PBEsol run on Pt₁₀SeS₇ in #1 finished: unit cell volume = 300.6 Å³, number of formula units Z = 1, volume per atom = 16.70 Å³
r²SCAN run on AgGa₃P₂Se₂ in #115 finished: unit cell volume = 179.9 Å³, number of formula units Z = 1
r²SCAN run on Sc₂ZrAlSi in #123 finished: unit cell volume (5 atoms) = 120.1 Å³, volume per atom = 24.02 Å³
r2SCAN+U run on Sr2YCoO5 in P21/c finished: unit cell volume (Z = 4) = 534.6 Å³
r²SCAN run on Tl₂CaF₈ in #12 finished: unit cell volume (Z = 2) = 340.6 Å³
N12 run on TiZrV2Si2 in I4mm finished: unit cell volume = 180.9 Å³, number of formula units Z = 2
r²SCAN run on Li₂BaPt₂ in #139 finished: unit cell volume (Z = 2) = 207.8 Å³
MS1 run on K₂SrSnTe₄ in #121 finished: unit cell volume (Z = 2) = 614.1 Å³
PBEsol run on Zn₂CdS₂Se in #36 finished: unit cell volume = 524.5 Å³, number of formula units Z = 4
SevenNet-0 (machine-learned potential) run on MoFe₂Al in #225 (remark: not the ground state) finished: unit cell volume = 200.3 Å³, number of formula units Z = 4, volume per atom = 12.52 Å³
optPBE-vdW run on BaEuIr2Ge6 in Amm2 finished: unit cell volume (20 atoms) = 424.0 Å³
PET-OMat-S (machine-learned potential) run on hcp La finished: unit cell volume = 75.29 Å³, number of atoms in the cell = 2